Formula; Space group; Case; Method; Remark; Substitutional energy [eV]
orthorhombic Al5CuZr2; Pbam, #55; Ta dopant on a Zr site, on 1 of 8 sublattice sites; PET-OMat-S (machine-learned potential); -; 1.1
hexagonal GaTe; P63/mmc, #194; Ir dopant on a Te site, on 1 of 16 sublattice sites; HSE06+D3(BJ); doubtful: it includes the strain energy of another functional's geometry; 3.2
MgCd2HgS4; I-42m; As substituting for S, 1 in 16; DFT (PBEsol); doubtful; 2.3
rhombohedral ordered CaMg1.5Zn0.5; R-3m, #166; Sn dopant on a Zn site, on 1 of 4 sublattice sites; hybrid DFT (HSE06); -; -1.0
rhombohedral ordered ZnIn1.5Al0.5O4; R-3m, #166; Cd dopant on an In site, on 1 of 6 sublattice sites; r2SCAN+rVV10; doubtful: it includes the strain energy of another functional's geometry; 3.1
rhombohedral Mg4N8Nb3Zr; R-3m, #166; Pb dopant on a Nb site, on 1 of 6 sublattice sites; rev-vdW-DF2; doubtful: it includes the strain energy of another functional's geometry; 6.5
rhombohedral CoRu3Sc2; R-3m, #166; Fe dopant on a Co site, on 1 of 4 sublattice sites; hybrid DFT (HSE06); doubtful: it includes the strain energy of another functional's geometry; 0.0
cubic GaMo6Si; Pm-3, #200; W dopant on a Mo site, on 1 of 24 sublattice sites; r2SCAN+SOC; -; 0.4